Calculated properties

* chromium tritelluride (P2_1/m, #11): hybrid DFT (HSE06) (remark: another spin order may be lower) total spin moment per formula unit 2.01 μB
* BaHg2In (Fm-3m, #225): DFT (r2SCAN) total spin moment per formula unit 0.00 μB
* C4CuRbSr (R3m, #160): DFT (r2SCAN) total spin moment per formula unit 0.00 μB
* AtBaH (R-3m, #166): r2SCAN+rVV10 total spin moment per formula unit 0.00 μB
* CsO3Pa (Pm-3m, #221): DFT (r2SCAN) total spin moment per formula unit 0.00 μB
* CoGe (P-62m): DFT (r2SCAN) total spin moment per formula unit 0.00 μB
* As2BaGe2 (P4_2mc, #105): r2SCAN+rVV10 total spin moment per formula unit 0.00 μB
* Ga3LiN2O2 (Pmc2_1, #26): hybrid DFT (HSE06) total spin moment per formula unit 0.00 μB
* Mg4Mn5Te3O18 (C2/c): r2SCAN+U total spin moment per formula unit 0.00 μB
* Fe2MnSn3 (Cmmm, #65): DFT (r2SCAN) total spin moment per formula unit 7.55 μB
* Cs3TlBi2 (Ibam): r2SCAN+rVV10 total spin moment per formula unit 0.00 μB
* vanadium trichloride (R-3, #148): DFT-LDA (remark: not the ground state) total spin moment per formula unit 0.00 μB
* Ca3Co8GaGe7KSr (I4mm, #107): r2SCAN+rVV10 (remark: the magnetic order is undecided) total spin moment per formula unit 0.00 μB
* La2PtGe (Amm2): DFT (r2SCAN) total spin moment per formula unit 0.00 μB
* Co2Nb3Si (Fd-3m, #227): DFT (r2SCAN) total spin moment per formula unit 2.39 μB
* HfMo5Ta6 (P4/mmm, #123): DFT (PBEsol) total spin moment per formula unit 0.00 μB